Computed values

| Formula | Symmetry | Theory | Result |
|---|---|---|---|
| vacancy-ordered double perovskite cesium platinum iodide | - | DFT (PBEsol) | unit-cell volume 1437 Å³; number of formula units Z 4 |
| tetragonal strontium hafnate | No. 140 | PET-OMat-S (machine-learned potential) | unit-cell volume 277.9 Å³; number of atoms in the cell 20 |
| Ti₃WGe₄Sb₄ | No. 99 | DFT (r2SCAN) | volume of the conventional unit cell (Z = 1) 222.5 Å³; volume per atom 18.54 Å³ |
| TiP | Fm-3m | BLYP | unit cell volume (Z = 4) 131.3 Å³; volume per atom 16.41 Å³ |
| Ra₂Pd₂Au | No. 63 | DFT (r2SCAN) | conventional cell volume 608.8 Å³; number of atoms in the cell 20 |
| Nb2Mo2Fe3 | P6/mmm | DFT (r2SCAN) | unit cell volume 101.0 Å³; number of atoms in the cell 7; volume per atom 14.43 Å³ |
| Nb₂TaCo₃ | No. 8 | PET-OMat-S (machine-learned potential) | unit cell volume 346.0 Å³; number of atoms in the cell 24 |
| MnCuSb | P4/nmm | DFT (r2SCAN) | unit cell volume 107.4 Å³; number of atoms in the cell 6 |